Compound  Symmetry  System  Theory  Result
AlGeW₆  Pm3̄, #200  -  HSE06 hybrid DFT  lowest optical phonon at the zone centre (negative if imaginary) 114.7 cm⁻¹
CuIn₃Pd₄  P4/mmm, #123  -  PET-MAD-S 1.6 (machine-learned potential)  lowest optical phonon at the zone centre (negative if imaginary) 56.68 cm⁻¹
HfV₄Zr  F4̄3m, #216  -  PET-MAD-S 1.6 (machine-learned potential)  lowest optical phonon at the zone centre (negative if imaginary) 60.17 cm⁻¹
BiLaO₆Zr  P312, #149  keeping the LaZrSbO₆ lattice  r2SCAN+D3(BJ)-ATM  lowest optical phonon at the zone centre (negative if imaginary) 65.34 cm⁻¹; mean electronic relative permittivity 4.380; long-wavelength refractive index (mean over directions) 2.093; birefringence (extraordinary less ordinary index) -0.195
AsNi₅Si  P4/mmm, #123  under uniaxial strain of +0.5% in the [001] direction  PET-OMat-S (machine-learned potential)  lowest optical phonon at the zone centre (negative if imaginary) 137.5 cm⁻¹
PtTe  R3̄m, #166  under uniaxial strain of -1.2% in the [11̄00] direction  rev-vdW-DF2  lowest optical phonon at the zone centre (negative if imaginary) 88.43 cm⁻¹
Cu₂GeS₃  Imm2, #44  under uniaxial strain of -1.5% in the [010] direction  r2SCAN meta-GGA  lowest optical phonon at the zone centre (negative if imaginary) 68.25 cm⁻¹
In₃Pd₂  P3̄m1, #164  +2.4% uniaxial deformation along [0001], cell otherwise fixed  r2SCAN meta-GGA  lowest optical phonon at the zone centre (negative if imaginary) 87.92 cm⁻¹